First-principles data

1. TaSiTeOx glass (Ta:Si:Te = 64:30:6): r2SCAN+rVV10 (remark: a learned potential made the glass) vibrational contribution to the entropy at 300 K 2.27 k_B per atom, zero-point energy per atom 80.3 meV per atom
2. silicon zirconium oxide glass (Si0.87Zr0.13O2): r2SCAN+rVV10 (remark: a learned potential made the glass; the cells have voids) vibrational contribution to the entropy at 300 K 1.82 k_B per atom, zero-point energy per atom 99.9 meV per atom
3. amorphous Fe75B18Co7: r²SCAN (remark: a learned potential made the glass) vibrational contribution to the entropy at 300 K 3.05 k_B per atom, zero-point energy per atom 47.1 meV per atom
4. amorphous As49Te51: r2SCAN+rVV10 (remark: a learned potential made the glass) vibrational contribution to the entropy at 300 K 5.51 k_B per atom, zero-point energy per atom 21.6 meV per atom